Computed values

According to a learned potential, harmonic, on a structure that the potential relaxed and DFT didn't, Mn5O8 (space group C2/m) has a ratio of the lowest phonon gap's upper edge to its lower (1 if there is no gap) by a learned potential of 1, a zero-point energy by a learned potential of 73.6 meV per atom and a vibrational entropy at 298 K by a learned potential of 205 J/(mol K).
According to a learned potential, harmonic, on a structure that the potential relaxed and DFT didn't, RbBiO3 (space group Pm-3m) has a ratio of the lowest phonon gap's upper edge to its lower (1 if there is no gap) by a learned potential of 1.03, a zero-point energy by a learned potential of 43.9 meV per atom, a vibrational entropy at 298 K by a learned potential of 143.0 J/(mol K) and a frequency of the octahedra's tilt (negative if imaginary) by a learned potential of 49 cm⁻¹.
At the a learned potential, harmonic, on a structure that the potential relaxed and DFT didn't level, CsNaHfF6 (space group F-43m) shows a ratio of the lowest phonon gap's upper edge to its lower (1 if there is no gap) by a learned potential of 1.31, a zero-point energy by a learned potential of 42.6 meV per atom and a vibrational entropy at 298 K by a learned potential of 276.3 J/(mol K).
According to a learned potential, harmonic, on a structure that the potential relaxed and DFT didn't, Sc2ClF5 (space group Amm2) has a ratio of the lowest phonon gap's upper edge to its lower (1 if there is no gap) by a learned potential of 1.05, a zero-point energy by a learned potential of 51.0 meV per atom and a vibrational entropy at 298 K by a learned potential of 204.8 J/(mol K).